Calculated properties

Compound  Symmetry  Functional  Result
HgTeS3  P21/c  r²SCAN  cell volume V 534.8 Å³; number of atoms in the cell 20
In8AsP3Sb4  P3m1  PET-OMAD-S (machine-learned potential)  cell volume V 482.5 Å³; number of formula units Z 1; volume per atom 30.16 Å³
Nb2O2F3  C2/c  r²SCAN  cell volume V 361.5 Å³; number of formula units Z 4
lithium metaborate  P-4m2  HSE06  cell volume V (Z = 1) 27.96 Å³
intermetallic Y4Pt3Ga  Pmm2  r²SCAN  cell volume V 179.8 Å³; number of atoms in the cell 8
Ta4AuC2As  P-6m2  r²SCAN  cell volume V (8 atoms) 116.3 Å³
lithium magnesium hafnium boride (LiMgHf2B6)  P21/m  r²SCAN  cell volume V 220.8 Å³; number of atoms in the cell 20; volume per atom 11.04 Å³
AlGa2NAs2  Imm2  GGA-PBEsol  cell volume V (12 atoms) 216.0 Å³; volume per atom 18.00 Å³
Zn2Cd2Te3Se  C2  r2SCANh  cell volume V 479.7 Å³; number of formula units Z 2
GeIn2Te4  R3m  r2SCAN+rVV10  cell volume V (hexagonal axes) 628.4 Å³; number of atoms in the cell 21
terbium gallium iodide (TbGaI)  P-3m1  r2SCAN+D4  cell volume V 174.0 Å³; number of atoms in the cell 6
intermetallic CoCu3Al6  P3m1  EAM (force field)  cell volume V 158.5 Å³; number of formula units Z 1
L1₂-ordered AgPd3  -  r²SCAN  cell volume V 61.70 Å³; number of formula units Z 1
intermetallic W2Mo  Cmmm  r2SCAN+D3(BJ)  cell volume V 187.7 Å³; number of atoms in the cell 12; volume per atom 15.65 Å³
intermetallic Mo2IrRh  I4/mmm  GGA-PBEsol  cell volume V (Z = 2) 115.2 Å³
dilithium oxide  P42/mnm  HISS  cell volume V (6 atoms) 55.22 Å³; volume per atom 9.203 Å³
strontium dichloride  P63/mmc  GGA-PBEsol  cell volume V (6 atoms) 144.5 Å³; volume per atom 24.09 Å³
TaLi2AsO6  R-3  GGA-PBEsol  cell volume V (hexagonal axes, Z = 3) 289.2 Å³
ZrHg3  Pm-3m  SCAN  cell volume V (4 atoms) 84.30 Å³
lutetium niobium oxide (Lu3NbO7)  Cmcm  GGA-PBEsol  cell volume V 541.5 Å³; number of formula units Z 4; volume per atom 12.31 Å³
Sr2SiS4  P21  r²SCAN  cell volume V 346.8 Å³; number of formula units Z 2; volume per atom 24.77 Å³
hemimorphite (Zn4Si2O7(OH)2·H2O)  -  RPBE  cell volume V 498.0 Å³; number of formula units Z 2; volume per atom 12.45 Å³
cubic niobium-three-tin  -  r²SCAN  cell volume V 149.1 Å³; number of atoms in the cell 8
rhombohedral elemental antimony  R-3m  GGA-PBE  cell volume V (hexagonal axes, 6 atoms) 191.2 Å³; volume per atom 31.87 Å³